DFT results

With r2SCAN, we obtain for a (110) slab of tetragonal YRu4B4 (yttrium ruthenium boride) (I4_1/acd) (top layer Y, then RuB) a WF of 3.6 eV.
With r2SCAN, we obtain for a (100) slab of tetragonal Ta-Nb-Mn compound TaNbMn2 (P4/mmm) (top layer half a layer of Mn, then TaNb) a WF of 3.9 eV.
Calculations on a (110) slab of tetragonal Ti-Ru-Ga compound Ti4Ru5Ga (P4/mmm) (4.3 Å thin film) with r2SCAN yield a WF of 4.5 eV.
Calculations on a (100) slab of orthorhombic ZrTiSi4 (zirconium titanium silicide) (Pmma) (5.4 Å thin film) with r2SCAN yield a WF of 4.4 eV.
Calculations on a (11-2) slab of monoclinic Ta2NiP (tantalum nickel phosphide) (P2_1/m) (NM calculation) with r2SCAN yield a WF of 4.4 eV.
With r2SCAN, we obtain for a (110) slab of tetragonal Hf5Si4 (hafnium silicide) (P4_12_12) (top layer half a layer of Hf, then 2 Si) a WF of 3.5 eV.
With HSE06, we obtain for a (110) slab of tetragonal Sc-Ti-In compound Sc4TiIn5 (P4/mmm) (6.6 Å thin film) a WF of 3.9 eV.
With r2SCAN, we obtain for a (11-21) slab of hexagonal Ca-Cu-Al compound CaCu2Al3 (P6/mmm) a WF of 4.0 eV.
With r2SCAN, we obtain for a (110) slab of monoclinic Ca-Pd-Sn compound Ca2Pd2Sn (C2/c) a WF of 2.4 eV.
With r2SCAN, we obtain for the (101) surface of LaScGe (I4/mmm) (ending in La over Ge) a WF of 2.5 eV.
Calculations on a (0001) slab of hexagonal MgCr6P4 (magnesium chromium phosphide) (P-6m2) (top layer Cr3P3, then MgCr3P) with r2SCAN yield a WF of 4.6 eV.
With SOGGA, we obtain for a (010) slab of orthorhombic Au-Zn-Al compound Au2ZnAl2 (Pmmn) (6.5 Å thin film) a WF of 4.5 eV.
With r2SCAN, we obtain for a (001) slab of monoclinic In2Cr3O8 (indium chromium oxide) (C2/m) (top layer half a layer of O, then half a layer of Cr, half a layer of O and In) a WF of 5.5 eV.
Calculations on the (100) surface of PtNi8 (I4/mmm) (11.2 Å film) with HSE06 (remark: doubtful: the cells may be in different spin or electronic states, so their differences needn't come from the stated change) yield a WF of 4.3 eV.
With r2SCAN, we obtain for a (001) slab of tetragonal Ba-Zn-Al compound BaZn2Al2 (I4/mmm) (top layer half a layer of Ba, then Zn) a WF of 1.6 eV.
Calculations on a (101) slab of tetragonal NbAs (niobium arsenide) (I4_1md) (top layer half a layer of As, then As and Nb) with r2SCAN yield a WF of 5.1 eV.